Calculated properties

When bismuth scandium oxide (Bi3ScO6) [P21/c] is calculated with DFT (r2SCAN), the electron mass (at 27° from the normal to the bc plane) is 0.43 m_e, the electron mass (at 7° from [10−1]) is 0.58 m_e and the electron mass (along b) is 0.83 m_e.